Calculated properties

When AlTi4N3 MAX phase is calculated with vdW-DF2, the volume of the conventional unit cell is 190.9 Å³ and the number of formula units Z is 2.
When Y2NiIr in Fm-3m is calculated with r²SCAN, the cell volume (16 atoms) is 313.4 Å³.